Calculated properties

r2SCAN+U gives V2O3F in Imma, no. 74 a gravimetric heat capacity at constant volume (298 K) of 0.664 J g⁻¹ K⁻¹.

r2SCAN+rVV10 predicts that CsYCdTe3 in Cmcm has a gravimetric heat capacity at constant volume (298 K) of 0.204 J g⁻¹ K⁻¹.

r2SCAN meta-GGA predicts that NaIO3 in Pnma, no. 62 has a gravimetric heat capacity at constant volume (298 K) of 0.502 J g⁻¹ K⁻¹.

r2SCAN+rVV10 gives C6H12N6O10Zn in P-1, no. 2 a gravimetric heat capacity at constant volume (298 K) of 1.03 J g⁻¹ K⁻¹.